Calculated properties

formula & space group & functional & result \\
\hline
double perovskite strontium aluminum tantalate & - & HSE06 & conventional cell volume 470.8 Å³; number of atoms in the cell 40 \\
SnGeSiN$_{4}$ & Cm & PET-OMat-S+D3(BJ) (machine-learned potential) & unit-cell volume (Z = 4) 293.6 Å³; volume per atom 10.48 Å³ \\